r2SCAN+U run on Li2Ni3F8 in #12 finished: energy above the convex hull = 41 meV atom⁻¹, crystallographic density Dx = 3.92 g/cc
DFT (r2SCAN) run on HfMn4B2 in #65 (remark: metallic, and in good metals electrons carry most of the heat) finished: ratio of bulk to shear moduli (K/G) = 1.24, longitudinal sound velocity = 6.09 km/s, shear sound velocity = 3.79 km/s, vm = 4.18 km/s, θ_Debye = 553 K, lower limit of lattice thermal conductivity = 1.5 W/m-K
DFT (r2SCAN) run on ordered Hf0.5Zr0.5V3Ge2 in #38, ε_biax = -1.2% in the (001) plane finished: atomic volume = 15.1 A^3/atom
DFT (r2SCAN) run on ZrAgGa2 in #123, ε_biax = +1.5% in the (001) plane (remark: without LO-TO splitting) finished: top zone-centre optical mode = 216 cm⁻¹
DFT (r2SCAN) run on Fe3Zn2B (110) surface in #213 finished: surface energy = 2.03 J m-2
r2SCAN+U run on Cs7Co4F15 in #14 finished: maximum integrated spin magnetization within an atomic sphere = 2.61 μ_B, energy of the lowest competing magnetic order relative to the lowest altermagnetic order = -3.6 meV per magnetic atom
r2SCAN+rVV10 run on amorphous tantalum titanium lead oxide (Ti/(Ta+Ti+Pb) = 0.3, Pb/(Ta+Ti+Pb) = 0.2) (remark: a learned potential made the glass) finished: mass density ρm = 7.02 g/cc
r2SCAN+U run on BaTm2NiO5 in Pnma finished: elastic shear modulus = 80.3 GPa, Young's modulus E = 204 GPa, Poisson's ratio (μ) = 0.27, crystallographic density Dx = 8.63 g/cc, modulus of hydrostatic compression = 149 GPa, universal elastic anisotropy (AU) = 0.44
DFT (LDA) run on Hf4Cr in #87, lattice fixed to that of Ta4Cr finished: calculated band gap = 0.00 eV
hybrid DFT (HSE06) run on ordered Hf0.5Zr0.5O2 in #7, Zr vacancy, chemically ordered alloy (remark: v_Zr(0) can rearrange into a lower defect; the host may rearrange around v_Zr(0); v_Zr can rearrange into a lower defect) finished: magnetic moment (q = 0) = 0 μ_B
a dielectric-dependent hybrid+SOC run on β-In0.25Ga1.75O3–β-Ga2O3 heterointerface, strained to β-In0.25Ga1.75O3 (−201) (remark: this method failed a lab check: barrier for holes) finished: valence band offset Ev(β-In0.25Ga1.75O3) − Ev(β-Ga2O3) = 0.0569 eV
r2SCAN+rVV10 run on film of monoclinic Ba2TiO4 (010) on hexagonal ZnO (10-10) finished: work of separation W_sep = 1.16 J m-2, closest atomic contact across the interface = 1.95 Å, dipole-induced potential shift at the interface = -1.42 eV
hybrid DFT (HSE06) run on a-Al3NO3, H-for-O substitution (remark: this method missed its lab check in oxides; a learned potential made the glass; only 3 of 6 sites gave a value; often inside a band) finished: σ of the vertical level E − EV over sites, q = 0 → -1 = 0.24 eV
DFT (r2SCAN) run on YbAg3Al2 in #65 finished: absorption cross section per unit volume of a small sphere in water from 400 to 700 nm = 23 μm²/μm³, absorption cross section per unit volume of a small sphere in water from 700 to 1350 nm = 5.0 μm²/μm³
DFT (r2SCAN) run on MgCN2 in #166 finished: crystallographic density Dx = 2.46 g/cc, decomposition energy (negative if stable) = -317 meV atom⁻¹, atomisation energy per atom = 5.48 eV atom⁻¹
r2SCAN+U+rVV10 run on K3Cu2NiBr9 in C2/m finished: total magnetic moment per atom = 0.00 Bohr magnetons per atom
DFT (r2SCAN) run on Sr6CdSn(BO3)6 in #148 finished: phonon cut-off frequency ν_max = 1367 cm⁻¹, ωLO,max at Γ = 1367 cm⁻¹, mean vibrational frequency = 467 cm⁻¹, Debye temperature from the mean phonon frequency = 896 K, maximum phonon gap width Δω_max = 216 cm⁻¹, zero-point energy = 86.9 meV atom⁻¹
DFT (PBEsol) run on NiAlP in #216 finished: lowest zone-centre optic mode frequency (negative when imaginary) = 260.0 cm⁻¹, dimensionless electron–phonon coupling λel-ph = 0.181, electron mean free path at 300 K = 13.95 nm
DFT (r2SCAN) run on LaRhF6 in #225 finished: m*_DOS (electrons) = 7.7 m_0, effective conduction band density of states (300 K) = 5.3e+20 cm⁻³, energy difference between the first and second conduction bands = 0.00 eV, hole effective mass = 8.6 m_0, density of states effective mass of holes = 29 m_0, VB effective density of states at 300 K = 3.9e+21 cm⁻³
DFT (r2SCAN) run on MgBeAl2O4F2 in #62 finished: total magnetic moment per atom = 0.00 Bohr magnetons per atom
r2SCAN+rVV10 run on Cs2PuSe3 in #15 finished: cesium electric field gradient (Vzz) = 6.32 ×10²¹ V/m², quadrupole asymmetry parameter for cesium = 0.28, abs(CQ) for Cs = 0.525 MHz, highest nuclear quadrupole resonance frequency of cesium = 0.112 MHz
r2SCAN+U run on Cs3CeF6 in Fm-3m finished: energy above the convex hull = 65 meV atom⁻¹, crystallographic density Dx = 4.11 g/cc
r2SCAN+rVV10 run on Ba2GeBiAs in P21/m finished: Im ε_inter at ħω = 3 eV = 10, Im ε_inter at ħω = 5 eV = 7.4
DFT (r2SCAN) run on CdGaAsS (11-20) surface in #160 finished: E_vac − E_VBM = 5.60 eV